First-principles data

Sr2BiSbO6 (space group #14) by r2SCAN => cell volume 294.2 Å³, number of formula units Z 2
tolovkite (IrSbS) (space group P213) by r2SCAN+D3(BJ) => volume of the unit cell (Z = 4) 220.8 Å³